First-principles data

Formula, Space group, System, Theory, Result
Y3Co8Ni, R-3m, -, DFT (r2SCAN), product of resistivity and electron mean free path along the least favourable axis 17.6 ×10⁻¹⁶ Ω m²; spin polarization P of the electric current 53 %
zinc metasilicate, P-1, -, hybrid DFT (HSE06), elastic-constant Debye temperature T_D 416.2 K
Zr6RuIn, R-3, -, DFT (r2SCAN), average Zr Bader charge 0.65 e; average Ru Bader charge -2.52 e; average In Bader charge -1.41 e
Hf5Zr, P-62m, -, DFT (r2SCAN), unscreened Drude plasma energy 3.94 eV; lowest bare plasma energy over all polarisations 3.88 eV; first (lowest) plasmon energy 9.15 eV; solar absorptance of an opaque sample 42 %; visible transmittance T_vis at a film thickness of 10 nm 17 %; hyperbolic spectral bandwidth Δ(ħω) 0.00 eV
Ti2AgZn, P4mm, -, DFT (r2SCAN), Fermi-level density of states 0.52 per eV per atom
Be2GeSiAs4, I-4, -, DD-r²SCANH with spin-orbit coupling, excess of the smallest direct bandgap over the fundamental bandgap at the DD-r2SCANH level 0.53 eV
Ta2PtGe2, C2/m, -, DFT-PBEsol, bulk modulus K 188 GPa
cotunnite lead(II) chloride, -, "(001) facet, d_slab = 5.0 Å", DFT-PBEsol, surface electron affinity χ 4.92 eV